According to DFT (r2SCAN), monoclinic La3MgPt (C2/m) has an electric field gradient Vzz at Mg of -0.36 ×10²¹ V/m², a (Vxx − Vyy)/Vzz at the Mg site of 0.30, a Mg quadrupolar coupling constant CQ (absolute value) of 1.71 MHz and a highest zero-field quadrupole resonance frequency of the Mg nuclei of 0.506 MHz.
At the DFT (r2SCAN) level, cubic MnRhZn6 (Fm-3m) shows a formation energy of -0.22 eV atom⁻¹.
According to DFT (r2SCAN), α-quartz-type beryllium difluoride (for T = 300 K) has a cubic force at classical thermal amplitudes (% of harmonic) of 17.
At the DFT (r2SCAN) level, SrB2O4 (Cc) shows a ΔE_hull of 49 meV atom⁻¹, a cohesive energy (E_coh) of 6.52 eV atom⁻¹ and a ρ_calc of 3.72 g/cm³.